Simulation summary

Task: estimate the r2SCAN meta-GGA result for YSc2Au4Zn in R-3m.
Answer: ε″ (interband, 3 eV) 8.5 and ε″ (interband, 5 eV) 8.0

Task: estimate the r2SCAN meta-GGA result for Ti2CoAl3 in P6_3/mmc.
Answer: ε″ (interband, 3 eV) 12 and ε″ (interband, 5 eV) 10

Q: What does r2SCAN meta-GGA give for Ni3Zn2As in R-3m?
A: The ε″ (interband, 0.5 eV) is 33, the ε″ (interband, 0.75 eV) is 35, the ε″ (interband, 1 eV) is 39, the ε″ (interband, 1.25 eV) is 38, the ε″ (interband, 1.5 eV) is 28 and the ε″ (interband, 2 eV) is 16.

Task: estimate the r2SCAN meta-GGA result for YbCuSb2 in P4/nmm.
Answer: ε″ (interband, 0.5 eV) 64, ε″ (interband, 0.75 eV) 78, ε″ (interband, 1 eV) 34, ε″ (interband, 1.25 eV) 21, ε″ (interband, 1.5 eV) 12 and ε″ (interband, 2 eV) 6.1

Task: estimate the r2SCAN meta-GGA result for ScMg4Zn5 in P4/mmm.
Answer: ε″ (interband, 0.5 eV) 127, ε″ (interband, 0.75 eV) 97, ε″ (interband, 1 eV) 59, ε″ (interband, 1.25 eV) 46, ε″ (interband, 1.5 eV) 28 and ε″ (interband, 2 eV) 18

Task: estimate the r2SCAN meta-GGA result for Sr2RhPd3Ge4 in P-4m2.
Answer: ε″ (interband, 0.5 eV) 38, ε″ (interband, 0.75 eV) 43, ε″ (interband, 1 eV) 41, ε″ (interband, 1.25 eV) 28, ε″ (interband, 1.5 eV) 21 and ε″ (interband, 2 eV) 12

Task: estimate the r2SCAN meta-GGA result for MgAuZn3 in P2_1/m.
Answer: ε″ (interband, 0.5 eV) 125, ε″ (interband, 0.75 eV) 93, ε″ (interband, 1 eV) 58, ε″ (interband, 1.25 eV) 39, ε″ (interband, 1.5 eV) 30 and ε″ (interband, 2 eV) 24

Task: estimate the r2SCAN meta-GGA result for Mg2Au6Sn in C2/m.
Answer: ε″ (interband, 0.5 eV) 98, ε″ (interband, 0.75 eV) 71, ε″ (interband, 1 eV) 60, ε″ (interband, 1.25 eV) 39, ε″ (interband, 1.5 eV) 28 and ε″ (interband, 2 eV) 15

Q: What does r2SCAN meta-GGA give for VSn2 in Fddd?
A: The ε″ (interband, 0.5 eV) is 62, the ε″ (interband, 0.75 eV) is 40, the ε″ (interband, 1 eV) is 32, the ε″ (interband, 1.25 eV) is 29, the ε″ (interband, 1.5 eV) is 29 and the ε″ (interband, 2 eV) is 26.

Task: estimate the r2SCAN meta-GGA result for BaCuIn2Sn in I4mm.
Answer: ε″ (interband, 3 eV) 14 and ε″ (interband, 5 eV) 4.9

Q: What does r2SCAN meta-GGA give for V4Ru5Zn in P4/mmm?
A: The ε″ (interband, 3 eV) is 33 and the ε″ (interband, 5 eV) is 12.

Task: estimate the r2SCAN meta-GGA result for CaY2Ag3 in P4/mmm.
Answer: ε″ (interband, 3 eV) 5.8 and ε″ (interband, 5 eV) 4.2

Task: estimate the r2SCAN meta-GGA result for CaZn4Ga3 in P4/mmm.
Answer: ε″ (interband, 3 eV) 21 and ε″ (interband, 5 eV) 4.6

Q: What does r2SCAN meta-GGA give for TbNiGe in Pnma?
A: The ε″ (interband, 0.5 eV) is 34, the ε″ (interband, 0.75 eV) is 18, the ε″ (interband, 1 eV) is 14, the ε″ (interband, 1.25 eV) is 19, the ε″ (interband, 1.5 eV) is 18 and the ε″ (interband, 2 eV) is 14.

Task: estimate the r2SCAN meta-GGA result for Y6P2TeSe3 in C2/m.
Answer: ε″ (interband, 3 eV) 3.2 and ε″ (interband, 5 eV) 8.3

Q: What does r2SCAN meta-GGA give for Ca2Ag3Al in Fmmm?
A: The ε″ (interband, 3 eV) is 3.0 and the ε″ (interband, 5 eV) is 4.5.

Task: estimate the r2SCAN meta-GGA result for HfTi2Pd2 in I4/mmm.
Answer: ε″ (interband, 0.5 eV) 87, ε″ (interband, 0.75 eV) 60, ε″ (interband, 1 eV) 42, ε″ (interband, 1.25 eV) 32, ε″ (interband, 1.5 eV) 32 and ε″ (interband, 2 eV) 24

Q: What does r2SCAN meta-GGA give for Ba2MgIn3Ge4 in P-4m2?
A: The ε″ (interband, 3 eV) is 19 and the ε″ (interband, 5 eV) is 5.4.

Q: What does r2SCAN meta-GGA give for Tm4Os7Ge6 in Im-3m?
A: The ε″ (interband, 0.5 eV) is 34, the ε″ (interband, 0.75 eV) is 30, the ε″ (interband, 1 eV) is 23, the ε″ (interband, 1.25 eV) is 18, the ε″ (interband, 1.5 eV) is 24 and the ε″ (interband, 2 eV) is 14.

Task: estimate the r2SCAN meta-GGA result for NiRuGaAl in F-43m.
Answer: ε″ (interband, 0.5 eV) 44, ε″ (interband, 0.75 eV) 31, ε″ (interband, 1 eV) 24, ε″ (interband, 1.25 eV) 21, ε″ (interband, 1.5 eV) 18 and ε″ (interband, 2 eV) 17

Q: What does r²SCAN+rVV10 give for SnBi2As3 in I4/mmm?
A: The ε″ (interband, 3 eV) is 5.3 and the ε″ (interband, 5 eV) is 1.1.

Task: estimate the r2SCAN meta-GGA result for La3Zn2Al7 in R-3m.
Answer: ε″ (interband, 0.5 eV) 86, ε″ (interband, 0.75 eV) 60, ε″ (interband, 1 eV) 54, ε″ (interband, 1.25 eV) 49, ε″ (interband, 1.5 eV) 41 and ε″ (interband, 2 eV) 33

Q: What does r2SCAN meta-GGA give for ScNi3 in P6_3/mmc?
A: The ε″ (interband, 0.5 eV) is 38, the ε″ (interband, 0.75 eV) is 40, the ε″ (interband, 1 eV) is 33, the ε″ (interband, 1.25 eV) is 39, the ε″ (interband, 1.5 eV) is 39 and the ε″ (interband, 2 eV) is 30.

Task: estimate the r2SCAN meta-GGA result for La2NiIr3Sb4 in P-4m2.
Answer: ε″ (interband, 3 eV) 11 and ε″ (interband, 5 eV) 8.4

Task: estimate the r2SCAN meta-GGA result for La3AuC in P2_1/m.
Answer: ε″ (interband, 3 eV) 9.4 and ε″ (interband, 5 eV) 5.9

Q: What does r2SCAN meta-GGA give for La10Sn4O3 in I4/mmm?
A: The ε″ (interband, 3 eV) is 10 and the ε″ (interband, 5 eV) is 7.9.

Task: estimate the r2SCAN meta-GGA result for BaPtAl9 in P63/mmc.
Answer: ε″ (interband, 0.5 eV) 65, ε″ (interband, 0.75 eV) 62, ε″ (interband, 1 eV) 61, ε″ (interband, 1.25 eV) 52, ε″ (interband, 1.5 eV) 35 and ε″ (interband, 2 eV) 34

Q: What does r2SCAN meta-GGA give for ScAgIn in P-62m?
A: The ε″ (interband, 0.5 eV) is 16, the ε″ (interband, 0.75 eV) is 42, the ε″ (interband, 1 eV) is 55, the ε″ (interband, 1.25 eV) is 33, the ε″ (interband, 1.5 eV) is 26 and the ε″ (interband, 2 eV) is 18.

Q: What does r2SCAN meta-GGA give for Mg4Ag5Zn in P4/mmm?
A: The ε″ (interband, 3 eV) is 5.2 and the ε″ (interband, 5 eV) is 2.4.

Task: estimate the r2SCAN meta-GGA result for SrNi3As2 in C2/m.
Answer: ε″ (interband, 3 eV) 7.4 and ε″ (interband, 5 eV) 6.4

Q: What does r2SCAN meta-GGA give for TaRuSi in Ima2?
A: The ε″ (interband, 3 eV) is 21 and the ε″ (interband, 5 eV) is 11.

Q: What does r2SCAN meta-GGA give for Ca3Mg7Ga4 in C2/m?
A: The ε″ (interband, 0.5 eV) is 68, the ε″ (interband, 0.75 eV) is 52, the ε″ (interband, 1 eV) is 45, the ε″ (interband, 1.25 eV) is 34, the ε″ (interband, 1.5 eV) is 29 and the ε″ (interband, 2 eV) is 19.